Calculated properties

Q: What does r²SCAN+rVV10 give for inverse perovskite Sr3GeO (space group Pnma) (at 300 K)?
A: The 100 × F_cubic/F_harmonic at classical thermal displacements is 17, the percent 4-phonon contribution to τ⁻¹ of heat-carrying phonons is 13 and the off-diagonal contribution to lattice thermal conductivity in percent is 15.

Task: estimate the DFT-r2SCAN result for RhAsS (space group P2_13) (at 300 K).
Answer: 100 × F_cubic/F_harmonic at classical thermal displacements 11, percent 4-phonon contribution to τ⁻¹ of heat-carrying phonons 2 and off-diagonal contribution to lattice thermal conductivity in percent 0.00

Q: What does r²SCAN+rVV10 give for AuS (gold monosulfide) (space group C2/m) (at 300 K)?
A: The 100 × F_cubic/F_harmonic at classical thermal displacements is 17, the percent 4-phonon contribution to τ⁻¹ of heat-carrying phonons is 20 and the off-diagonal contribution to lattice thermal conductivity in percent is 1.

Q: What does DFT-r2SCAN give for LaCuO3 (space group Ama2) (at 300 K)?
A: The 100 × F_cubic/F_harmonic at classical thermal displacements is 15, the percent 4-phonon contribution to τ⁻¹ of heat-carrying phonons is 3 and the off-diagonal contribution to lattice thermal conductivity in percent is 2.